At the r2SCAN level, SrBiRuO6 (P-31c) shows a cell volume V of 268.7 Å³ and a number of atoms in the cell of 18.